hexagonal close-packed Ar by r²SCAN+rVV10 -> field gradient Vzz (Ar) 0.00 ×10²¹ V/m²
Mg$_{2}$Pd$_{4}$GaSn [R$\bar{3}$m] by r2SCAN -> mean Bader basin volume (Mg) 5.4 Å³, mean Bader basin volume (Pd) 20.7 Å³, mean Bader basin volume (Ga) 13.8 Å³, mean Bader basin volume (Sn) 19.1 Å³
Ba2SrMgO [P4/mmm], Ca substituting for Ba, 1 in 12 by r²SCAN+rVV10 -> substitution energy 0.00 eV
SrCoZn$_{2}$Ga [P4/mmm] by r2SCAN -> unscreened plasma energy of free electrons 2.39 eV, least unscreened plasma energy over polarisations 2.31 eV, lowest plasmon 12.68 eV, sunlight absorbed by an opaque piece 53 %, daylight through a 10 nm film 21 %, width of hyperbolic range 0.00 eV